Task: estimate the MACE-MPA-0 (machine-learned potential) result for the barium iridium oxide Ba3IrO6 [C2/m, #12] (remark: not the ground state).
Answer: lowest optical phonon at the zone centre (negative if imaginary) 65.91 cm⁻¹

Task: estimate the DFT-r2SCAN result for TlPF6 [R-3m].
Answer: lowest optical phonon at the zone centre (negative if imaginary) -41.42 cm⁻¹

Task: estimate the DFT-PBEsol result for cubic CsO4Cl [F-43m].
Answer: lowest optical phonon at the zone centre (negative if imaginary) 45.91 cm⁻¹

Q: What does PET-OMAD-S (machine-learned potential) give for LaInSe3 [P21/m]?
A: The lowest optical phonon at the zone centre (negative if imaginary) is 34.99 cm⁻¹.

Task: estimate the DFT-PBEsol result for Ga3Al2P2Sb3 [R3m, #160] (+6.75% shear strain between [11-20] and [1-100]).
Answer: lowest optical phonon at the zone centre (negative if imaginary) 33.89 cm⁻¹

Task: estimate the DFT-PBEsol result for the indium cobalt nickel antimonide In2CoNiSb2 [R3m, #160] (+0.5% biaxial strain in the (10-10) plane).
Answer: lowest optical phonon at the zone centre (negative if imaginary) 75.43 cm⁻¹

Task: estimate the HSE06+D3 result for Zn2SeCl2 [P-3m1, #164] (on the lattice of Zn2SCl2).
Answer: lowest optical phonon at the zone centre (negative if imaginary) 77.43 cm⁻¹

Q: What does DFT-PBEsol give for MgMn2Se2Te [Imm2] (on the lattice of MgZn2Se2Te)?
A: The lowest optical phonon at the zone centre (negative if imaginary) is 37.07 cm⁻¹.

Task: estimate the DFT-HSE06 result for silicon diselenide (SiSe2) [Pa-3, #205].
Answer: lowest optical phonon at the zone centre (negative if imaginary) 31.48 cm⁻¹

Task: estimate the HISS result for the cobalt silver telluride CoAgTe4 [P2/m, #10] (at 1.5 GPa).
Answer: lowest optical phonon at the zone centre (negative if imaginary) 65.65 cm⁻¹

Task: estimate the DFT-PBEsol result for TaNbW2Mo8 intermetallic [P-1, #2] (-1.2% biaxial strain in the (100) plane).
Answer: lowest optical phonon at the zone centre (negative if imaginary) 131.5 cm⁻¹

Q: What does BLYP give for A15 V3Pb?
A: The lowest optical phonon at the zone centre (negative if imaginary) is 39.85 cm⁻¹.

Q: What does SevenNet-l3i5 (machine-learned potential) give for Cu3P [Pm-3m]?
A: The lowest optical phonon at the zone centre (negative if imaginary) is -127.3 cm⁻¹.

Task: estimate the DFT-r2SCAN result for Rb2ThAu2Te4 [C2/m].
Answer: lowest optical phonon at the zone centre (negative if imaginary) 15.43 cm⁻¹

Task: estimate the r2SCAN+D3(BJ) result for the lanthanum copper sulfide LaCuS2 [P3m1, #156].
Answer: lowest optical phonon at the zone centre (negative if imaginary) 61.15 cm⁻¹, mean electronic relative permittivity 7.668, long-wavelength refractive index (mean over directions) 2.769 and birefringence (extraordinary less ordinary index) -0.007

Q: What does MACE-MPA-0 (machine-learned potential) give for HgGa4As4S [R3m]?
A: The lowest optical phonon at the zone centre (negative if imaginary) is 22.70 cm⁻¹.